amorphous Zr50B31Al19 by DFT (r2SCAN) (remark: a learned potential made the glass; this method failed its lab check) -> κ_e + κ_ph at 300 K 3.81 W/(m·K), electronic part of the thermal conductivity (κ_el) at 300 K 3.30 W/(m·K), lattice thermal conductivity at 300 K 0.52 W/(m·K)